Computed values

## wurtzite zinc(II) oxide, C_i center
DFT-HSE06 results
remark: further charges may be stable
no-phonon line energy for hole trapping by the defect in charge state +1: 1.75 eV
structural relaxation energy after a defect of charge +1 captures a hole: 1.49 eV

## Si2ON2 (disilicon dinitride oxide) (Cmc21), N_i center
DFT-HSE06 results
zero-phonon line energy E_ZPL for capture of an electron by the defect with charge 0: 3.30 eV
E_rel (e⁻ capture at q = 0): 1.75 eV
Eem (radiative e⁻ capture, initial charge 0): 1.54 eV
emission linewidth at 300 K for electron capture by the 0 charge state: 0.99 eV